| crystal | space group | functional | volume per atom [Å^3/atom] |
|---|---|---|---|
| Zn2MnCl6 | C2/c, monoclinic | r2SCAN+U+rVV10 | 23.1 |
| LaYP2 | R-3m, rhombohedral | rMS-RPBEl | 25.5 |